Calculated properties

Crystal & Symmetry & System & Theory & Remark & Result \\
\hline
Al$_2$BAs$_3$ & I$\bar{4}$m2 & ε$_{biax}$ = -0.75% in the (001) plane & r²SCAN & - & frequency of the lowest Γ-point optical mode (negative values denote imaginary frequencies) 93.28 cm⁻¹; Tr(κ$_L$)/3 at 300 K 49.47 W/m·K; lattice thermal conductivity κ$_⊥$ (normal to c) at 300 K 55.66 W/m·K; mean κ$_{lat}$ of the monoisotopic crystal at T = 300 K 49.85 W/m·K \\
Li2CdSiSe4 & I-4 & -0.8% uniaxial strain along [100] & r²SCAN & - & frequency of the lowest Γ-point optical mode (negative values denote imaginary frequencies) 58.96 cm⁻¹ \\
TiRhAg$_2$ & I4/mmm & P = 3 GPa & PET-OMat-S (machine-learned potential) & - & frequency of the lowest Γ-point optical mode (negative values denote imaginary frequencies) 104.9 cm⁻¹ \\
KGaPH & P3m1 & - & PET-MAD-S 1.6 (machine-learned potential) & - & frequency of the lowest Γ-point optical mode (negative values denote imaginary frequencies) 115.9 cm⁻¹ \\
Ge2BiInTe5 & Cm & - & PBEsol & doubtful: differences from other cells or methods may come from unequal k-meshes, smearings or other settings & frequency of the lowest Γ-point optical mode (negative values denote imaginary frequencies) -54.00 cm⁻¹ \\
Ag$_2$TiSeTe$_2$ & Cmc2$_1$ & in the Ag$_2$SnSeTe$_2$ lattice & r²SCAN & - & frequency of the lowest Γ-point optical mode (negative values denote imaginary frequencies) 24.75 cm⁻¹ \\
AgZn2Ga & R3m & - & HISS & - & frequency of the lowest Γ-point optical mode (negative values denote imaginary frequencies) 61.06 cm⁻¹ \\
B20 CoSi & P2$_1$3 & uniaxial strain ε = +2.4% along [110] & SG4 & - & frequency of the lowest Γ-point optical mode (negative values denote imaginary frequencies) 196.7 cm⁻¹ \\
AuAg$_2$ & C2/m & ε$_{biax}$ = -2.25% in the (001) plane & CHGNet 0.3.0 (machine-learned potential) & - & frequency of the lowest Γ-point optical mode (negative values denote imaginary frequencies) 40.22 cm⁻¹ \\
Mn2CuSi & P4/mmm & - & PET-OMat-S (machine-learned potential) & - & frequency of the lowest Γ-point optical mode (negative values denote imaginary frequencies) 167.5 cm⁻¹ \\
γ′-TiCo$_3$ & - & - & r²SCAN & doubtful & frequency of the lowest Γ-point optical mode (negative values denote imaginary frequencies) 184.6 cm⁻¹ \\
Hf2TiRh & P4/mmm & on the lattice of Hf2MnRh & PBEsol & - & frequency of the lowest Γ-point optical mode (negative values denote imaginary frequencies) 100.8 cm⁻¹ \\
K$_2$GaInO$_4$ & P2/m & - & vdW-DF3-opt2 & - & frequency of the lowest Γ-point optical mode (negative values denote imaginary frequencies) 111.9 cm⁻¹ \\
AuLi3 & Pm-3m & - & PBEsol & - & frequency of the lowest Γ-point optical mode (negative values denote imaginary frequencies) 195.7 cm⁻¹ \\
K$_2$Li$_2$SnSe$_4$ & C2/m & - & r²SCAN & - & frequency of the lowest Γ-point optical mode (negative values denote imaginary frequencies) 70.60 cm⁻¹ \\
LiRhS$_2$ & P$\bar{3}$m1 & +1.5% [0001]/[1$\bar{1}$00] shear strain & r²SCAN & - & frequency of the lowest Γ-point optical mode (negative values denote imaginary frequencies) 166.7 cm⁻¹; average ε$_∞$ 11.67; orientationally averaged refractive index in the long-wavelength limit 3.416 \\